crystal & symmetry & system & method & clean-limit coherence length (r2SCAN, with any SOC correction) [nm] & electron–phonon coupling constant times mean square phonon energy (r2SCAN, including any spin–orbit correction) [meV²] \\
\hline
L10 ZrHg & P4/mmm & spin-orbit: if heavy & Eliashberg theory (on r2SCAN's linear response, with PBEsol's spin-orbit correction) & 808 & 88 \\